formula	space group	case	functional	remark	result
CaFe2Si4O12	C2	at 600 K	r²SCAN+U	-	lattice thermal conductivity (a) 2.8 W/(m K); lattice thermal conductivity (b) 2.7 W/(m K); lattice thermal conductivity (c) 3.9 W/(m K)
La3Pt6Zn2	Im-3m	-	DFT (r2SCAN)	-	reflectance (450 nm) 46 %; reflectance (550 nm) 47 %; reflectance (633 nm) 58 %; reflectance (650 nm) 59 %
Ag2HgSF2	Cmcm	-	DFT (r2SCAN)	-	field gradient Vzz (Ag) -16.0 ×10²¹ V/m²; field gradient's asymmetry (Ag) 0.90; field gradient Vzz (S) -4.45 ×10²¹ V/m²; field gradient's asymmetry (S) 0.46; quadrupole coupling size (S) 7.46 MHz; highest NQR line (S) 3.86 MHz
Fe5GeB2	I4/mcm	-	DFT (r2SCAN)	-	net magnetic moment 1.46 μB/atom
I4/mmm ZrH2(101) on Pm-3m LaAlO3(110)	-	-	r²SCAN+rVV10 with HSE06 band edges	this method failed a lab check: a barrier's change between two metals on one substrate	electron barrier 0.60 eV; hole barrier 4.27 eV
Mg3CdTe4	P-4m2	Te_Cd, in the growth that favours it most	r²SCAN+rVV10 with HSE06 band edges	-	formation energy with Fermi level in mid gap 1.52 eV
GeSc2Se4	-	two-dimensional (2D) nanosheet	r²SCAN+rVV10	-	mean distance to the nearest neighbour 2.626 Å; height between the outermost atoms 10.58 Å; lattice constant a 3.809 Å; mean distance from the Sc site to its 6 nearest neighbours 2.714 Å
NiPtSi2	Pmn21	-	DFT (r2SCAN)	-	calculated band gap 0.00 eV
Ti3Pt2Si3	Cmcm	-	DFT (r2SCAN)	-	states at Fermi level with spin-orbit coupling 0.56 per eV per atom; cohesive energy with spin-orbit coupling 5.70 eV/atom
Ba3Ce2PaP6	C2/m	-	hybrid DFT (HSE06)	-	calculated gap of one spin 1.00 eV
beta-Si3N4	-	Mg_i	r²SCAN with HSE06 band edges	further charges may be stable	unpaired electrons (charge +2) 0.00; unpaired electrons (charge +1) 1; unpaired electrons (charge 0) 0.00
Zn2NiO4	P4122	-	r²SCAN+U	-	net magnetic moment 0.00 μB/atom
ThP	Fm-3m	-	DFT (r2SCAN)	-	states at Fermi level with spin-orbit coupling 0.59 per eV per atom
HoBi2O4Cl	P4/mmm	-	r²SCAN + spin-orbit coupling	-	undoped Seebeck coefficient with scattering by density of states (900 K) -958 μV/K
C6H2CdN2O4	P21/c	-	r²SCAN+rVV10 shifted to the HSE06 gap	-	onset of direct absorption at 1 per μm 3.83 eV; calculated onset above band gap 0.21 eV; onset of direct absorption at 10 per μm 4.06 eV; direct absorption at 589 nm 0.00 per μm; efficiency of an ideal solar cell 0.5 μm thick by direct absorption 0.2 %
Fe2CrWN4	Cmcm	-	DFT (r2SCAN)	-	density 8.88 g/cm³; cohesive energy 5.43 eV/atom; states at Fermi level 0.203 per eV per atom
Ba7PbMn6O20	Cm	-	r²SCAN+U	-	volume 14.0 Å³/atom
BiSeI	Pnma	at 300 K	r²SCAN+rVV10	-	frequency below which heat is carried in 100 nm grains (50%) 32 cm-1; frequency below which heat is carried in 100 nm grains (90%) 87 cm-1
Ba3Mg3AsN2H3	R3	-	DFT (PBEsol)	-	lowest optical phonon at the zone centre (negative if imaginary) 51.98 cm⁻¹
K2MgTe2	Ibam	-	DFT (r2SCAN)	-	bulk modulus 18 GPa
SrTaN2	R-3m	-	DFT (r2SCAN)	-	shear modulus 139 GPa; Young's modulus 338 GPa
Sr2Rh3Zn	R-3m	-	DFT (r2SCAN)	-	field gradient Vzz (Zn) -7.66 ×10²¹ V/m²; field gradient's asymmetry (Zn) 0.00; quadrupole coupling size (Zn) 22.6 MHz; highest NQR line (Zn) 6.78 MHz
Lu2IrO5	C2/m	-	DFT (r2SCAN)	-	density 10.16 g/cm³; cohesive energy 6.46 eV/atom; states at Fermi level 0.066 per eV per atom
Y4Ni3Pd	Pmm2	-	DFT (r2SCAN)	-	width of hyperbolic range 0.00 eV; mean interband ε2 from 800 to 2500 nm 30